r²SCAN gives MnAu3 (space group P6_3/mmc) a unit cell volume of 136.3 Å³, a number of atoms in the cell of 8 and a volume per atom of 17.04 Å³.
PBEsol gives TiNb5Rh4Cu4Al2 (space group Fmm2) a unit cell volume (Z = 4) of 940.0 Å³.